GFN1-xTB (tight binding) run on SiGe8C7 (P3m1) finished: unit-cell volume (Z = 1) = 232.3 Å³, volume per atom = 14.52 Å³
AM05+U run on MgZn3S2Se2 (P3m1) finished: unit-cell volume = 171.7 Å³, number of formula units Z = 1